First-principles data

crystal & space group & method & effective mass of electrons along the crystallographic a axis [m_e] & m$_e$*[010] [m_e] \\
\hline
C12H17OP & P21 & r2SCAN+rVV10 & 3.5 & 8.6 \\